Formula; Space group; Functional; Remark; Result
Ba6SrCa2Zn3; Cmm2; DFT-PBEsol; doubtful: it relaxed to a cell whose proportions differ from the given one's by over 8%; "unit cell volume 967.0 Å³; number of atoms in the cell 24; volume per atom 40.29 Å³"
Sn4NiTe2; P-3m1, #164; DFT (r2SCAN); -; "cell volume V (Z = 1) 191.9 Å³; volume per atom 27.42 Å³"
AuPdRbCl4; P21/c, #14; DFT (r2SCAN); -; "volume of the conventional unit cell 800.2 Å³; number of atoms in the cell 28"
TaHf3N; Pm-3m, #221; DFT (r2SCAN); -; "volume of the unit cell (5 atoms) 87.03 Å³; volume per atom 17.41 Å³"
MnBi2Te4; R-3m, #166; LAK; -; "volume of the conventional unit cell (hexagonal axes) 742.4 Å³; number of formula units Z 3; volume per atom 35.35 Å³"
NaMgF3; Cmcm; DFT-PBEsol; -; "unit cell volume 220.9 Å³; number of formula units Z 4"
Ga2NbZrSb2; P4mm, #99; DFT-PBEsol; -; "cell volume (Z = 1) 119.3 Å³; volume per atom 19.89 Å³"
AsNO; I212121; PET-OMAD-S (machine-learned potential); -; volume of the conventional unit cell (Z = 4) 182.5 Å³